LaPO4 (Cmcm) by SevenNet-0 (machine-learned potential) → unit cell volume (Z = 4) 286.3 Å³
AuF (Fm-3m) by optB88-vdW → conventional cell volume 126.9 Å³, number of atoms in the cell 8